r2SCAN+rVV10 shifted to the HSE06 gap gives Na2SrPuBr8 [No. 10] a RI (long-wavelength limit) of 1.89, an electronic contribution to the dielectric constant of 3.57, a refractive index n (λ = 589 nm) of 2.05, a long-wavelength birefringence of 0.046, a birefringence value (Δn) at λ = 589 nm of 0.078 and an optical absorption edge at 1 μm⁻¹ (direct transitions only) of 1.38 eV. r2SCAN+rVV10 shifted to the HSE06 gap predicts that ordered Hg0.2Cd0.8Te [No. 160] has a RI (long-wavelength limit) of 2.84, an electronic contribution to the dielectric constant of 8.08, a refractive index n (λ = 589 nm) of 3.07, a long-wavelength birefringence of 0.040, a birefringence value (Δn) at λ = 589 nm of 0.102 and an optical absorption edge at 1 μm⁻¹ (direct transitions only) of 1.08 eV. r2SCAN shifted to the HSE06 gap predicts that Sr2AuRhO6 [No. 12] has a RI (long-wavelength limit) of 2.56, an electronic contribution to the dielectric constant of 6.53, a refractive index n (λ = 589 nm) of 2.79, a long-wavelength birefringence of 0.469, a birefringence value (Δn) at λ = 589 nm of 1.004 and an optical absorption edge at 1 μm⁻¹ (direct transitions only) of 1.77 eV. r2SCAN shifted to the HSE06 gap + SOC gives Tl2NpTa3O12 [No. 166] a RI (long-wavelength limit) of 2.15, an electronic contribution to the dielectric constant of 4.64, a refractive index n (λ = 589 nm) of 2.26, a long-wavelength birefringence of 0.016, a birefringence value (Δn) at λ = 589 nm of 0.035 and an optical absorption edge at 1 μm⁻¹ (direct transitions only) of 2.67 eV. r2SCAN+U shifted to the HSE06 gap predicts that Mg2CrWO6 [No. 1] has a RI (long-wavelength limit) of 2.30, an electronic contribution to the dielectric constant of 5.28, a refractive index n (λ = 589 nm) of 2.35, a long-wavelength birefringence of 0.103, a birefringence value (Δn) at λ = 589 nm of 0.189 and an optical absorption edge at 1 μm⁻¹ (direct transitions only) of 1.42 eV. r2SCAN+U+rVV10 shifted to the HSE06 gap gives LiTlMnCl6 [No. 149] a RI (long-wavelength limit) of 2.08, an electronic contribution to the dielectric constant of 4.32, a refractive index n (λ = 589 nm) of 2.37, a long-wavelength birefringence of 0.001, a birefringence value (Δn) at λ = 589 nm of 0.060 and an optical absorption edge at 1 μm⁻¹ (direct transitions only) of 2.16 eV. r2SCAN+rVV10 shifted to the HSE06 gap gives 2H-GdI2 a RI (long-wavelength limit) of 2.46, an electronic contribution to the dielectric constant of 6.04, a refractive index n (λ = 589 nm) of 2.90, a long-wavelength birefringence of 0.315, a birefringence value (Δn) at λ = 589 nm of 0.779 and an optical absorption edge at 1 μm⁻¹ (direct transitions only) of 2.28 eV. r2SCAN+rVV10 shifted to the HSE06 gap predicts that C6H8N2O6 [No. 15] has a RI (long-wavelength limit) of 1.72, an electronic contribution to the dielectric constant of 2.95, a refractive index n (λ = 589 nm) of 1.75, a long-wavelength birefringence of 0.340, a birefringence value (Δn) at λ = 589 nm of 0.376 and an Abbe number (νd) of 28. r2SCAN shifted to the HSE06 gap predicts that Ba5Pt2O9 [P321] has a RI (long-wavelength limit) of 2.12, an electronic contribution to the dielectric constant of 4.51, a refractive index n (λ = 589 nm) of 2.19, a long-wavelength birefringence of 0.090, a birefringence value (Δn) at λ = 589 nm of 0.105 and an Abbe number (νd) of 24. r2SCAN+rVV10 shifted to the HSE06 gap predicts that C26H24N6O4 [No. 2] has a RI (long-wavelength limit) of 1.88, an electronic contribution to the dielectric constant of 3.54, a refractive index n (λ = 589 nm) of 1.99, a long-wavelength birefringence of 0.650, a birefringence value (Δn) at λ = 589 nm of 0.856 and an optical absorption edge at 1 μm⁻¹ (direct transitions only) of 3.10 eV. r2SCAN+U shifted to the HSE06 gap predicts that Bi2NiInO6 [Pc] has a RI (long-wavelength limit) of 2.83, an electronic contribution to the dielectric constant of 7.98, a refractive index n (λ = 589 nm) of 2.22, a long-wavelength birefringence of 0.070, a birefringence value (Δn) at λ = 589 nm of 0.133 and an optical absorption edge at 1 μm⁻¹ (direct transitions only) of 1.16 eV. r2SCAN+rVV10 shifted to the HSE06 gap predicts that LiTaCl6 [P-31m] has a RI (long-wavelength limit) of 1.94, an electronic contribution to the dielectric constant of 3.77, a refractive index n (λ = 589 nm) of 2.02, a long-wavelength birefringence of 0.039, a birefringence value (Δn) at λ = 589 nm of 0.043 and an Abbe number (νd) of 16. r2SCAN shifted to the HSE06 gap gives Ca2WO5 [Pnma] a RI (long-wavelength limit) of 2.08, an electronic contribution to the dielectric constant of 4.32, a refractive index n (λ = 589 nm) of 2.14, a long-wavelength birefringence of 0.008, a birefringence value (Δn) at λ = 589 nm of 0.012 and an Abbe number (νd) of 25. r2SCAN+rVV10 shifted to the HSE06 gap predicts that C3H18N3Na3O9S3 [R-3] has a RI (long-wavelength limit) of 1.68, an electronic contribution to the dielectric constant of 2.81, a refractive index n (λ = 589 nm) of 1.72, a long-wavelength birefringence of 0.184, a birefringence value (Δn) at λ = 589 nm of 0.223 and an Abbe number (νd) of 20. r2SCAN+U shifted to the HSE06 gap predicts that Tl2MgVF6 [No. 225] has a RI (long-wavelength limit) of 1.79, an electronic contribution to the dielectric constant of 3.20, a refractive index n (λ = 589 nm) of 1.82, an Abbe number (νd) of 33, an optical absorption edge at 1 μm⁻¹ (direct transitions only) of 4.11 eV and a calculated blueshift of the absorption onset from the bandgap of 1.34 eV. r2SCAN+rVV10 shifted to the HSE06 gap predicts that C7H7MnN7O [No. 9] has a RI (long-wavelength limit) of 1.86, an electronic contribution to the dielectric constant of 3.46, a refractive index n (λ = 589 nm) of 1.94, a long-wavelength birefringence of 0.169, a birefringence value (Δn) at λ = 589 nm of 0.168 and an optical absorption edge at 1 μm⁻¹ (direct transitions only) of 2.51 eV.